{"compound": "MAX-phase CGaMo₂", "method": "PET-OMat-S (machine-learned potential)", "unit-cell volume (Z = 2) [Å³]": 107.6}
{"compound": "tetragonal Al₂HgTe₄", "space_group": "I4̄2m, #121", "method": "rev-vdW-DF2", "unit cell volume [Å³]": 451.4, "number of atoms in the cell": 14}
{"compound": "hexagonal cobalt monogermanide", "space_group": "P6/mmm, #191", "method": "HISS", "volume of the unit cell [Å³]": 78.05, "number of atoms in the cell": 6}
{"compound": "hexagonal AuGeLu", "space_group": "P6₃mc, #186", "method": "r2SCAN", "unit cell volume [Å³]": 383.4, "number of formula units Z": 6}
{"compound": "orthorhombic GeNbSiTi", "space_group": "Pmm2, #25", "method": "AM05", "unit cell volume (Z = 1) [Å³]": 62.12}
{"compound": "BeZn2Se3", "space_group": "Immm", "method": "LDA", "cell volume [Å³]": 204.3, "number of atoms in the cell": 12}
{"compound": "monoclinic tin niobate", "space_group": "C2/c, #15", "method": "vdW-DF2", "unit cell volume [Å³]": 507.6, "number of formula units Z": 4}
{"compound": "tetragonal HfO₆Pb₂Ti", "space_group": "I4mm, #107", "method": "SevenNet-0 (machine-learned potential)", "unit-cell volume [Å³]": 274.8, "number of formula units Z": 2}
{"compound": "trigonal Al₅As₆Ga", "space_group": "P3m1, #156", "method": "PBEsol", "cell volume (Z = 1) [Å³]": 274.7}
{"compound": "AgCuMg28Al2O32", "space_group": "Cmmm", "method": "r2SCANh", "unit cell volume [Å³]": 1194, "number of atoms in the cell": 128}
{"compound": "L11 CuNi", "method": "EAM (force field)", "unit cell volume (hexagonal axes) [Å³]": 67.94, "number of formula units Z": 3}
{"compound": "zincblende cadmium oxide", "method": "PBEsol", "volume of the unit cell [Å³]": 128.6, "number of atoms in the cell": 8}
{"compound": "monoclinic Ni₂PtSi₄Zr", "space_group": "Pm, #6", "method": "PBEsol", "unit cell volume [Å³]": 112.0, "number of atoms in the cell": 8}
{"compound": "monoclinic tetraphosphorus nonasulfide", "space_group": "P2₁/c, #14", "method": "r2SCAN+D3(BJ)", "unit cell volume [Å³]": 1295, "number of atoms in the cell": 52, "volume per atom [Å³]": 24.91}
{"compound": "Cu2Hg3S4", "space_group": "P21/c", "method": "r2SCAN", "unit-cell volume [Å³]": 411.8, "number of formula units Z": 2, "volume per atom [Å³]": 22.88}
{"compound": "NaSmTiO4", "space_group": "P4/nmm", "method": "r2SCAN", "conventional cell volume [Å³]": 177.1, "number of formula units Z": 2}
{"compound": "orthorhombic La₂Sb₃Y", "space_group": "Immm, #71", "method": "r2SCAN+rVV10", "unit cell volume (12 atoms) [Å³]": 396.7, "volume per atom [Å³]": 33.06}
{"compound": "tetragonal Au₂BBaP", "space_group": "I4mm, #107", "method": "PBEsol", "conventional cell volume [Å³]": 219.6, "number of formula units Z": 2}
{"compound": "trigonal germanium ditelluride", "space_group": "P3₂21, #154", "method": "MACE-MPA-0 (machine-learned potential)", "unit cell volume (Z = 3) [Å³]": 295.3}
{"compound": "C15 Al₂Ca", "space_group": "Fd3̄m, #227", "method": "r2SCAN", "unit cell volume (24 atoms) [Å³]": 505.7}
{"compound": "monoclinic Cu₃Ni₂", "space_group": "C2/m, #12", "method": "EAM (force field)", "unit-cell volume (Z = 2) [Å³]": 115.7, "volume per atom [Å³]": 11.57}
{"compound": "Ag3PS3", "space_group": "R3c", "method": "PET-OMat-S (machine-learned potential)", "conventional cell volume (hexagonal axes) [Å³]": 928.0, "number of formula units Z": 6}
{"compound": "tetragonal chromium monotelluride", "space_group": "I4̄m2, #119", "method": "LDA", "remark": "not the ground state", "volume of the unit cell [Å³]": 96.19, "number of formula units Z": 2, "volume per atom [Å³]": 24.05}
{"compound": "orthorhombic potassium sulfate", "space_group": "Pnma, #62", "method": "vdW-DF2", "volume of the unit cell [Å³]": 450.8, "number of formula units Z": 4}
{"compound": "EuNiIn2", "space_group": "Cmcm", "method": "r2SCAN", "unit cell volume (16 atoms) [Å³]": 353.8}
{"compound": "chalcopyrite copper aluminum disulfide", "method": "r2SCAN", "conventional cell volume (Z = 4) [Å³]": 293.1}
{"compound": "monoclinic GaLi₅Ni₄O₁₂Ti₂", "space_group": "C2, #5", "method": "r2SCAN", "unit-cell volume (48 atoms) [Å³]": 417.1}
{"compound": "trigonal B₆Ta", "space_group": "P3m1, #156", "method": "r2SCAN", "unit cell volume [Å³]": 180.6, "number of formula units Z": 3, "volume per atom [Å³]": 8.600}
{"compound": "tetragonal CrIr₂Ru", "space_group": "P4/mmm, #123", "method": "SCAN", "remark": "doubtful", "unit cell volume [Å³]": 52.77, "number of atoms in the cell": 4}
{"compound": "MgTi3N4", "space_group": "C2/m", "method": "r2SCAN", "unit cell volume (16 atoms) [Å³]": 152.6}
{"compound": "rutile iron(II) fluoride", "space_group": "P4₂/mnm, #136", "method": "PBE", "volume of the unit cell [Å³]": 74.96, "number of formula units Z": 2}
{"compound": "2H-silicon carbide", "space_group": "P6₃mc, #186", "method": "SevenNet-l3i5 (machine-learned potential)", "conventional cell volume [Å³]": 42.00, "number of formula units Z": 2}